According to r²SCAN, Sr2CmOsO6 (P21/c) has an average QTAIM atomic volume of Sr of 16.6 Å³, a ⟨V_Bader⟩(Cm) of 16.4 Å³, an average QTAIM atomic volume of Os of 10.8 Å³ and an average QTAIM atomic volume of O of 13.7 Å³.
At the r²SCAN level, Cr₄V₅Zn (P4/mmm) shows an average QTAIM atomic volume of V of 11.6 Å³, an average QTAIM atomic volume of Cr of 14.0 Å³ and an average QTAIM atomic volume of Zn of 15.6 Å³.